{"formula": "CuRuO₄", "sg": "Pnc2, No. 30", "xc": "r2SCAN meta-GGA", "magnetic moment [μB/formula unit]": 0.00}
{"formula": "KLuHfSe₄", "sg": "P2/m, No. 10", "xc": "r2SCAN meta-GGA", "magnetic moment [μB/formula unit]": 0.00}